Calculated properties

Crystal; Symmetry; Method; Result
Rb2Cu2Si8O19; P21/m; r²SCAN shifted to the HSE06 gap; "index of refraction for b-polarized light (589 nm) 1.48; 589 nm refractive index along an indicatrix axis inclined at 38° to a 1.53; refractive index at 33° from [001] at a wavelength of 589 nm 1.53"
LaBiOTe2; P4/nmm; r²SCAN shifted to the HSE06 gap with spin–orbit coupling; "ordinary-ray index of refraction at a wavelength of 589 nm 1.63; n_c(589 nm) 3.63"
triclinic C16H16N2O2S; P-1, No. 2; r²SCAN+rVV10 shifted to the HSE06 gap; "n (λ = 589 nm, E at 43° to b) 1.59; refractive index at 44° from [001] at a wavelength of 589 nm 2.04; 589 nm refractive index along an indicatrix axis inclined at 38° to a 2.12"
Sr3LaCu4O8; Pmc21; r²SCAN shifted to the HSE06 gap; "n_a(589 nm) 2.38; index of refraction for b-polarized light (589 nm) 2.61; n_c(589 nm) 2.60"
tetragonal Ag2TcF6; P42/mnm, No. 136; r²SCAN shifted to the HSE06 gap; "ordinary-ray index of refraction at a wavelength of 589 nm 1.70; n_c(589 nm) 1.71"
trigonal RhTeBr; P3m1, No. 156; r²SCAN+rVV10 shifted to the HSE06 gap; "ordinary-ray index of refraction at a wavelength of 589 nm 4.51; n_c(589 nm) 4.19"
triclinic C8H10F3N3O3; P-1, No. 2; r²SCAN+rVV10 shifted to the HSE06 gap; "n (λ = 589 nm, E at 47° to b) 1.45; n (λ = 589 nm, E at 46° to b) 1.73; refractive index at 42° from [001] at a wavelength of 589 nm 1.76"
KBr2F8; C2/m; r²SCAN+rVV10 shifted to the HSE06 gap; "refractive index at 7° from [001] at a wavelength of 589 nm 2.85; index of refraction for b-polarized light (589 nm) 1.86; index of refraction at 589 nm approximately perpendicular to the bc-plane 2.60"